tetragonal HfTa<sub>2</sub>Mo in P4/mmm by r²SCAN => energy above hull 91 meV/atom, cohesive energy 7.00 eV/atom, states at Fermi level 1.21 per eV per atom, unenhanced Sommerfeld coefficient 11.36 mJ/(mol K²), density 14.39 g/cm³, formation energy with spin-orbit coupling -0.033 eV/atom